DFT results

Calculations on ScAgP2S6 (P-31c, trigonal) with r2SCAN+rVV10 yield an E_above_hull of 0.0 meV atom⁻¹, an atomisation energy per atom of 4.08 eV per atom and a D_calc of 3.18 g cm⁻³.
Calculations on the (010) surface of Na2CuF4 (P21/c) (13.8 Å film) with PBEsol yield a surface electron affinity (EA) of 4.38 eV.